Within r²SCAN+rVV10, R-3 Y6WO12(10-11) on P63/mmc BN(0001) is found to have an interface separation energy of 0.83 J m⁻², a shortest interatomic distance across the interface of 1.49 Å and an interface dipole of -1.41 eV.
Within r²SCAN+rVV10, tetragonal InGaAs2 (100) [zincblende (110)] on a trigonal CaZn2As2 (10-11) substrate is found to have an interface separation energy of 0.51 J m⁻², a shortest interatomic distance across the interface of 2.47 Å and an interface dipole of 0.61 eV.
Within r²SCAN+rVV10, face-centered cubic Al (111) on an orthorhombic TiSi (001) substrate is found to have an interface separation energy of 2.34 J m⁻², a shortest interatomic distance across the interface of 2.48 Å and a work function of the film minus that of the substrate of 0.0816 eV.
Within r²SCAN+rVV10, TiAl (101) on an anti-rutile-structured Ti2N (110) substrate is found to have a work of interfacial separation per unit area of 3.04 J m⁻², a work of adhesion W_ad (at most 2γ_metal) of 3.04 J m⁻², a contact angle θ of 61 ° and an equilibrium interface separation d_eq of 1.85 Å.